First-principles data

r2SCAN+rVV10 gives non-crystalline Ga–Ge–Se (26 at.% Ga, 40 at.% Ge and 34 at.% Se) (remark: a learned potential made the glass) a mass density (ρ) of 4.990 g cm⁻³, a modulus of elasticity of 58.5 GPa, a CN_avg of 3.56, a bond length (mean) of 2.471 Å and an E_form of -0.207 eV atom⁻¹.

r²SCAN predicts that Pd5S2 in C2/c has a C44 of 40.5 GPa, a C55 of 22.9 GPa, a C66 of 17.8 GPa, a C15 of 1.0 GPa, a C25 of 14.2 GPa and a C35 of 19.1 GPa.

r²SCAN predicts that LiNSr in Pnma has a valence-band separation E_v1 − E_v2 of 0.03 eV.

r²SCAN predicts that Pr(HCO2)3 in R3m has an electron DOS mass m_de of 2.1 m_e, an effective density of states in the conduction band at room temperature of 7.8e+19 per cm³, an energy offset of the second conduction band from the first of 0.00 eV, a hole effective mass m_h* of 2.4 m_e, a valence-band density-of-states effective mass of 19 m_e and an effective density of states at the valence band edge at room temperature of 2e+21 per cm³.

r2SCAN+rVV10 gives ZnAs2 (100) deposited on SbI3 (01-12) a W_sep of 0.53 J/m2, a shortest nearest-neighbour distance across the interface of 2.74 Å and an interfacial dipole energy of -0.31 eV.

DD-RSH-CAM gives Cu on the Tb site in CuSe7SiTb3 in P6_3 (remark: further charges may be stable; 4f levels left out) a (−/2−) level relative to the valence band maximum of 1.47 eV and a (−/2−) level's depth below the conduction band minimum of 1.08 eV.

r²SCAN gives TmFe4B in P6/mmm a C11 of 278 GPa, a C12 of 91.5 GPa, a C13 of 94.9 GPa, a C33 of 310 GPa and a C44 of 87.7 GPa.

r2SCAN+rVV10 predicts that Ti5Te4 (110) deposited on Dy (0001), fit 3 has a W_sep of 1.82 J/m2, a shortest nearest-neighbour distance across the interface of 2.98 Å and a Φ(Ti5Te4) − Φ(Dy) of 0.427 eV.